When La$_5$Ga$_3$ intermetallic (space group I4/mcm) is calculated with r²SCAN, the electrons per atom (filled shells, La 5d) is 2.1, the band centre from the Fermi level (filled shells, La 5d) is -1.39 eV, the electrons per atom (filled shells, La 4f) is 0.1, the band centre from the Fermi level (filled shells, La 4f) is -0.86 eV, the electrons per atom (filled shells, Ga 4s) is 1.2 and the band centre from the Fermi level (filled shells, Ga 4s) is -5.72 eV.

We ran r²SCAN on V$_4$Mn$_3$Fe intermetallic (space group Pmmm) and found that its shear modulus is 86.2 GPa, its Young's modulus is 200 GPa, its Poisson ratio is 0.16, its density is 6.63 g/cm³, its hydrostatic bulk modulus is 98.5 GPa and its universal anisotropy index is 0.00.

When WMoSi$_2$ (tungsten molybdenum silicide) (space group Imm2) (lattice fixed to that of WTiSi$_2$) is calculated with r2SCAN+D3(BJ)-ATM+SOC, the calculated band gap is 0.00 eV.

When a-Hf$_{0.6}$Si$_{0.21}$Al$_{0.19}$O$_x$ is calculated with r2SCAN+rVV10 (remark: a learned potential made the glass), the electronic dielectric constant is 3.59 and the static dielectric constant is 14.3.

We ran TPSS on AgTl$_5$O$_2$Te (space group P4/mmm) and found that its volume is 29.9 Å³/atom.

When HfMoP (space group P-62m) is calculated with r²SCAN, the density is 10.83 g/cm³, the energy above competing phases is -76 meV/atom, the cohesive energy is 6.16 eV/atom and the states at Fermi level is 0.33 per eV per atom.

When CdZnS2 (space group P3m1) is calculated with HSE06, the calculated least direct gap is 2.49 eV and the calculated band gap with spin-orbit coupling is 2.48 eV.

We ran r²SCAN on Ba5PdAu (space group C2/c) and found that its magnetisation is 0.024 T and its spin polarisation at Fermi level is -1 %.

When GaTiSe$_3$ (gallium titanium selenide) (space group P2$_1$/m) is calculated with HSE06, the sizes of the largest moments within atomic spheres (Ti) is 0.81 μB.

We ran r²SCAN on Y$_2$Pd$_3$PtSi$_4$ (yttrium palladium platinum silicide) (space group P-4m2) and found that its mean Bader charge (Y) is 1.78 e, its mean Bader charge (Pd) is -1.24 e, its mean Bader charge (Pt) is -1.49 e and its mean Bader charge (Si) is 0.41 e.

We ran r²SCAN on VCr2Mn (space group F-43m) and found that its shear modulus is 105 GPa, its Young's modulus is 235 GPa, its Poisson ratio is 0.11, its density is 6.64 g/cm³, its hydrostatic bulk modulus is 101 GPa and its universal anisotropy index is 0.12.

We ran r²SCAN on the (10-10) surface of α-MoB2 (space group P6/mmm) (ending in half a plane of Mo over B) and found that its work function is 4.32 eV.

When BeKSbSe$_3$ (space group P2$_1$/m) is calculated with r2SCAN+rVV10, the volume is 27.9 Å³/atom.

We ran HSE06 on Ca$_2$SBr$_2$ (space group P-3m1) and found that its calculated band gap is 4.52 eV.

When BaAl$_2$SiSn (space group P3m1) is calculated with PET-OMAD-S (machine-learned potential), the formation energy is -0.25 eV/atom.

When Mg$_5$WIr$_6$ intermetallic (space group Immm) is calculated with r²SCAN, the states at Fermi level with spin-orbit coupling is 0.31 per eV per atom and the cohesive energy with spin-orbit coupling is 4.94 eV/atom.